According to HSE06, rhombohedral Cs₃AuSe₂ (R3̄c, #167) has a calculated energy band gap of 2.86 eV.
According to PET-OMat-S (machine-learned potential), rhombohedral Al₄BAs₃Sb₂ (R3m, #160) (at 2 GPa) (remark: without LO-TO splitting) has a highest Γ-point phonon frequency of 607 cm^-1.